First-principles data

Formula  Space group  Case  Method  Remark  Result
GeMg2Rh  R3m  -  r²SCAN  -  energy above hull 84 meV/atom; cohesive energy 3.62 eV/atom; states at Fermi level 0.26 per eV per atom; unenhanced Sommerfeld coefficient 2.44 mJ/(mol K²); density 5.25 g/cm³
Mo3NbSe7Te  P3m1  (0001) biaxial strain, ε = +2%  PBEsol+DMFT  -  electronic heat capacity coefficient γ 8.72 mJ/(mol K²)
AgCu3Rh2  P4/mmm  -  PBEsol+DMFT  -  electronic heat capacity coefficient γ 27.804 mJ/(mol K²)
Cd4OS3  Cm  -  PET-OMAD-S (machine-learned potential)  -  mean linear thermal expansion coefficient at 300 K 4.625 10⁻⁶/K; mean Grüneisen parameter at 300 K 0.533; heat capacity at constant pressure at 300 K 183.12 J/(mol K); entropy at 298.15 K 283.68 J/(mol K)
Ni2S3Ta  P2_1/m  freestanding sheet, 1L  PBEsol+DMFT  -  electronic heat capacity coefficient γ 15.150 mJ/(mol K²)
tetragonal CuO2Sr  -  -  PBEsol+DMFT  -  electronic heat capacity coefficient γ 2.728 mJ/(mol K²)
BaSb2Sn  I4/mcm  -  r2SCAN+rVV10  -  energy above hull 7 meV/atom; cohesive energy 3.49 eV/atom; states at Fermi level 0.15 per eV per atom; unenhanced Sommerfeld coefficient 1.40 mJ/(mol K²); density 6.20 g/cm³; formation energy with spin-orbit coupling -0.675 eV/atom
LaRuGe  P63/mmc  -  PBEsol+DMFT  -  electronic heat capacity coefficient γ 5.850 mJ/(mol K²)
Zn-alloyed AgIn (Zn site fraction 1/10 on the Ag sublattice)  -  -  r²SCAN  it fails the test of stability  volume change on forming from the elements -2.75 %; heat of formation 0.0202 eV/atom; energy above competing phases 0.067 eV/atom
Hf4Ru3Zn  Pmmm  -  r²SCAN  -  energy above hull 24 meV/atom; cohesive energy 6.41 eV/atom; states at Fermi level 0.22 per eV per atom; unenhanced Sommerfeld coefficient 4.16 mJ/(mol K²); density 13.14 g/cm³; formation energy with spin-orbit coupling -0.694 eV/atom
kagome Fe3Sn2  R-3m  -  r²SCAN  -  isochoric heat capacity (50 K) 37.0 J/(mol K); isochoric heat capacity (100 K) 82.0 J/(mol K); isochoric heat capacity (200 K) 111.0 J/(mol K); isochoric heat capacity (298 K) 118.0 J/(mol K); isochoric heat capacity (600 K) 123.0 J/(mol K); isochoric heat capacity (1000 K) 124.0 J/(mol K)
Ba3In4Sn4  Immm  -  r²SCAN  -  energy above hull 70 meV/atom; cohesive energy 3.16 eV/atom; states at Fermi level 0.34 per eV per atom; unenhanced Sommerfeld coefficient 8.9 mJ/(mol K²); density 6.18 g/cm³; formation energy with spin-orbit coupling -0.544 eV/atom
AgSb3Sn2  Cc  -  r2SCAN+rVV10  -  energy above hull 73 meV/atom; cohesive energy 3.02 eV/atom; states at Fermi level 0.05 per eV per atom; unenhanced Sommerfeld coefficient 0.78 mJ/(mol K²); density 5.86 g/cm³; formation energy with spin-orbit coupling 0.064 eV/atom
AlCuHfPd  P-6m2  -  r²SCAN  -  energy above hull 22 meV/atom; cohesive energy 5.08 eV/atom; states at Fermi level 0.53 per eV per atom; unenhanced Sommerfeld coefficient 5.00 mJ/(mol K²); density 9.76 g/cm³; formation energy with spin-orbit coupling -0.594 eV/atom
Hf4NbS8Te2  P3m1  -  PBEsol+DMFT  -  electronic heat capacity coefficient γ 13.14 mJ/(mol K²)
dihafnium sulfide (Hf2S)  P-3m1  -  PET-OMAD-S (machine-learned potential)  -  entropy at 298.15 K 101.52 J/(mol K)
BaCl2Hg2O2  P4/mbm  -  r²SCAN  -  vibrational entropy (50 K) 48.3 J/(mol K); vibrational entropy (100 K) 113.4 J/(mol K); vibrational entropy (200 K) 203.0 J/(mol K); vibrational entropy (298 K) 263.2 J/(mol K); vibrational entropy (600 K) 378.7 J/(mol K); vibrational entropy (1000 K) 466.2 J/(mol K)
NbCoP  Pnma  -  PBEsol+DMFT  -  electronic heat capacity coefficient γ 6.819 mJ/(mol K²)
C2Hf2Nb  R-3m  -  PBEsol+DMFT  -  electronic heat capacity coefficient γ 8.565 mJ/(mol K²)
ordered MgSn0.5Ge0.5P2  I-4  -  PET-OMAD-S (machine-learned potential)  -  mean linear thermal expansion coefficient at 300 K 3.559 10⁻⁶/K; mean Grüneisen parameter at 300 K 0.424; heat capacity at constant pressure at 300 K 88.28 J/(mol K); entropy at 298.15 K 111.20 J/(mol K)
ordered Ta2W0.5Mo0.5  P4/mmm  -  PBEsol+DMFT  -  electronic heat capacity coefficient γ 6.999 mJ/(mol K²)
Ti2AlAg  P4/mmm  -  PBEsol+DMFT  -  electronic heat capacity coefficient γ 17.868 mJ/(mol K²)
MgRuNi2C  P4/mmm  -  PBEsol+DMFT  -  electronic heat capacity coefficient γ 2.670 mJ/(mol K²)
CrO6SeY  P-31c  -  r2SCAN+U  -  vibrational entropy (50 K) 6.3 J/(mol K); vibrational entropy (100 K) 28.8 J/(mol K); vibrational entropy (200 K) 85.5 J/(mol K); vibrational entropy (298 K) 141.3 J/(mol K); vibrational entropy (600 K) 270.9 J/(mol K); vibrational entropy (1000 K) 378.9 J/(mol K)